Simulation summary

Formula & Symmetry & Method & Remark & Result \\
\hline
BiSnW$_8$ & No. 107 & r2SCAN+rVV10 & - & cell volume V 739.2 Å³; number of formula units Z 4 \\
SnAlSeS & No. 46 & r²SCAN & - & unit cell volume (Z = 4) 402.5 Å³; volume per atom 25.16 Å³ \\
Rh2Pt5 & C2/m & r²SCAN & - & volume of the unit cell (14 atoms) 208.5 Å³ \\
La$_2$MgSiO$_6$ & No. 87 & DFT-LDA & - & unit-cell volume (20 atoms) 212.6 Å³ \\
CoLiNa$_2$H$_6$ & No. 225 & r²SCAN & - & unit cell volume 338.5 Å³; number of atoms in the cell 40 \\
Mg$_2$BaSb$_2$ & No. 139 & DFT-LDA & - & unit cell volume 287.6 Å³; number of atoms in the cell 10 \\
Mn$_2$TiB$_6$ & No. 166 & MACE-MPA-0 (machine-learned potential) & - & cell volume V (hexagonal axes) 208.9 Å³; number of formula units Z 3 \\
IrCoLaAsP & No. 21 & MS-PBEl & - & volume of the unit cell 351.1 Å³; number of formula units Z 4 \\
AgCaP & No. 189 & r²SCAN & - & volume of the conventional unit cell 178.8 Å³; number of atoms in the cell 9; volume per atom 19.87 Å³ \\
V$_8$N & No. 136 & SevenNet-l3i5 (machine-learned potential) & - & volume of the unit cell 226.1 Å³; number of formula units Z 2; volume per atom 12.56 Å³ \\
InYN$_2$ & No. 123 & LAK & - & volume of the conventional unit cell (Z = 1) 56.59 Å³ \\
Nb2SSe3 & P3m1 & GFN1-xTB (tight binding) & - & unit cell volume (6 atoms) 103.2 Å³ \\
ScLuO$_4$ & No. 8 & GGA-PBEsol & - & cell volume V 134.1 Å³; number of atoms in the cell 12 \\
PtTaSSe$_3$ & No. 156 & r2SCAN+D3(BJ) & - & volume of the unit cell 129.8 Å³; number of atoms in the cell 6 \\
hexagonal antiperovskite Ba$_3$NaN & - & r²SCAN & - & conventional cell volume (10 atoms) 437.8 Å³ \\
PbSnS2 & Pmc21 & r2SCAN+rVV10 & - & conventional cell volume 201.7 Å³; number of formula units Z 2 \\
In$_2$TlMo$_3$Nb$_3$B$_6$ & No. 71 & r2SCAN+rVV10 & - & unit cell volume (60 atoms) 844.8 Å³; volume per atom 14.08 Å³ \\
Sn$_2$Co$_4$Cr$_3$ & No. 164 & HSE & not the ground state; doubtful & unit-cell volume 131.4 Å³; number of atoms in the cell 9 \\
SrPd3Ga2 & P6/mmm & GGA-PBEsol & - & conventional cell volume (Z = 1) 108.3 Å³; volume per atom 18.05 Å³ \\
Ga$_6$Ni$_4$Y & No. 187 & r²SCAN & - & cell volume V (Z = 1) 159.2 Å³; volume per atom 14.47 Å³ \\
BiPd$_2$Dy$_4$Ca & No. 140 & r²SCAN & - & cell volume V 832.6 Å³; number of atoms in the cell 32 \\
Fe2Co5Si & Pbam & r²SCAN & - & volume of the conventional unit cell (16 atoms) 175.8 Å³ \\
AgPt$_2$Mo & No. 123 & OFR2 & - & unit cell volume (Z = 1) 61.73 Å³ \\
AlBN$_2$ & No. 115 & PET-OMAD-S+D3(BJ) (machine-learned potential) & - & unit cell volume (4 atoms) 31.80 Å³; volume per atom 7.949 Å³ \\